Ga₃Cu₄PtY₂ [P-4m2] by HSE => density of states within about 0.4 eV of the Fermi energy 0.431 states/eV per atom
Pd₁₃Te₃ [Fd-3m], selenium incorporated on the tellurium sublattice (SeTe) (site 1 of 2), 1/6 substitution by r²SCAN => density of states within about 0.4 eV of the Fermi energy 0.592 states/eV per atom
CuPd₂Sb [Immm] by GGA-PBEsol => density of states within about 0.4 eV of the Fermi energy 0.446 states/eV per atom
BaSrGa2Si2 [Pmm2] by HSE => density of states within about 0.4 eV of the Fermi energy 0.339 states/eV per atom, E_mix (ref. SrGaSi and BaGaSi, both P-6m2) 7.793 meV atom⁻¹
CoSi₂ [I4/mcm] by GGA-PBEsol => density of states within about 0.4 eV of the Fermi energy 0.360 states/eV per atom
Ir₄Y₂GeSi₃ [P-4m2], neutral iridium vacancy (VIr) (site 1 of 3), 30-atom simulation cell by r2SCAN+SOC => density of states within about 0.4 eV of the Fermi energy 0.453 states/eV per atom
Sn₄IrRh₃Ba₂ [P-4m2], neutral rhodium vacancy (VRh) (4-fold site), 30-atom simulation cell by r²SCAN => density of states within about 0.4 eV of the Fermi energy 0.581 states/eV per atom
Pt₃SnSe₈ [P-3m1] by optB88-vdW => density of states within about 0.4 eV of the Fermi energy 0.175 states/eV per atom
FeVMnSi [F-43m], periodic 1/1 multilayer by rMS-RPBEl (remark: not the ground state) => density of states within about 0.4 eV of the Fermi energy 0.719 states/eV per atom, spin polarization around the Fermi energy -25.04 %, largest atomic spin magnetic moment 2.540 μ_B
Nb₂CN [Imm2] by r2SCAN+SOC => density of states within about 0.4 eV of the Fermi energy 0.485 states/eV per atom, E_mix (ref. NbN and NbC, both P-6m2) -31.41 meV atom⁻¹
SnHf₃Se₇Te [P3m1], (0001) biaxial strain, ε = +1.6% by LAK (remark: doubtful: the average over energy may be far from the value at the Fermi level itself, and can even change the other way) => density of states within about 0.4 eV of the Fermi energy 0.131 states/eV per atom
Pd₂ZrSb [P6₃/mmc], germanium incorporated on the antimony sublattice (GeSb), 1/8 substitution by HSE => density of states within about 0.4 eV of the Fermi energy 0.415 states/eV per atom
T′-CuLa₂O₄, selenium incorporated on the oxygen sublattice (SeO) (4-fold site), 1/20 substitution by EV93 => density of states within about 0.4 eV of the Fermi energy 0.297 states/eV per atom
Ti2FeRh2CuAl2 [P-4m2], neutral Fe-on-Cu antisite, 32-atom cell by HSE12s => density of states within about 0.4 eV of the Fermi energy 0.228 states/eV per atom
W₃NbSe₅Te₃ [P3m1], uniaxial [0001] strain of -1.5% by optB88-vdW => density of states within about 0.4 eV of the Fermi energy 0.256 states/eV per atom
AuAg₅O₄ [C2/m] by GGA-PBEsol => density of states within about 0.4 eV of the Fermi energy 0.510 states/eV per atom, shear modulus (VRH average) 9.90 GPa, E_VRH 27.87 GPa, highest zone-center phonon frequency of the computed cell 590.0 cm⁻¹, E_mix (ref. Au₃O₂ and Ag₃O₂, both R-3m) -10.94 meV atom⁻¹, polycrystalline Poisson's ratio ν (Hill average) 0.407
La2AgAuIn6 [P4mm], 2 + 2 superlattice by HSE (remark: doubtful: differences from other cells or methods may come from unequal k-meshes, smearings or other settings) => density of states within about 0.4 eV of the Fermi energy 0.263 states/eV per atom
Ti₃Zr₅N₈ [Cmm2], neutral zirconium vacancy (VZr) (site 4 of 4), 32-atom simulation cell by r2SCAN+D3(BJ)-ATM => density of states within about 0.4 eV of the Fermi energy 0.337 states/eV per atom
Cu₄SiGeTe₆ [Cm], (100) biaxial strain, ε = -0.8% by r2SCAN+SOC => density of states within about 0.4 eV of the Fermi energy 0.190 states/eV per atom
AgIr₂LiO₆ [R3], neutral silver on the lithium site (AgLi), 40-atom simulation cell by r²SCAN => density of states within about 0.4 eV of the Fermi energy 0.669 states/eV per atom
Al₂In₂N₃P [Pm], neutral indium on the aluminum site (InAl) (site 2 of 4), 32-atom simulation cell by GGA-PBEsol => density of states within about 0.4 eV of the Fermi energy 0.055 states/eV per atom
Sn₂Si₆C₇Ge [R3m], neutral tin vacancy (VSn) (site 1 of 2), 48-atom simulation cell by SCAN+rVV10 => density of states within about 0.4 eV of the Fermi energy 0.142 states/eV per atom
NiRu₃La₂ [R-3m], strontium incorporated on the lanthanum sublattice (SrLa), 1/8 substitution by BEEF-vdW => density of states within about 0.4 eV of the Fermi energy 0.968 states/eV per atom
Al₃Ni₂Ru₄Ti₃ [P-3m1], P-3m1 site ordering, fraction of unlike pairs = 33% by WC => density of states within about 0.4 eV of the Fermi energy 0.449 states/eV per atom, largest atomic spin magnetic moment 0.002 μ_B
Sn₄S₅Te₃ [P3m1], antimony incorporated on the sulfur sublattice (SbS) (site 4 of 5), 1/15 substitution by HSEsol => density of states within about 0.4 eV of the Fermi energy 0.255 states/eV per atom
SnAl₂SrBa₂O₉ [P-3m1] by rSCAN => density of states within about 0.4 eV of the Fermi energy 0.704 states/eV per atom
MnGdSb₂O₈ [P2] by optB86b-vdW+U+SOC => density of states within about 0.4 eV of the Fermi energy 0.121 states/eV per atom, largest atomic spin magnetic moment 6.803 μ_B, largest single-atom μ_orb (magnitude) 0.033 μ_B
AlZr₃O [Cmcm], neutral aluminum self-interstitial (Alᵢ), 30-atom simulation cell by LDA => density of states within about 0.4 eV of the Fermi energy 0.627 states/eV per atom
Co₂Sc₂Si [C2/m] by AM05 => density of states within about 0.4 eV of the Fermi energy 0.959 states/eV per atom
CuBa [R-3m], neutral barium vacancy (VBa), 28-atom simulation cell by GGA-PBEsol (remark: doubtful: the average over energy may be far from the value at the Fermi level itself, and can even change the other way) => density of states within about 0.4 eV of the Fermi energy 0.760 states/eV per atom
YCrGa5 [P4/mmm], spins alternating (100) planes by GGA-PBEsol => density of states within about 0.4 eV of the Fermi energy 0.539 states/eV per atom, largest atomic spin magnetic moment 1.962 μ_B, energy referenced to the state obtained from a ferromagnetic (FM) initial guess 122.2 meV per Cr atom
orthorhombic Ni₄B₃ by LDA => density of states within about 0.4 eV of the Fermi energy 0.346 states/eV per atom